crystal	space group	functional	imaginary dielectric function ε2 (interband only) at 3 eV	imaginary dielectric function ε2 (interband only) at 5 eV
tetragonal yttrium palladium arsenide YPdAs2	I4/mmm	r²SCAN	11	6.6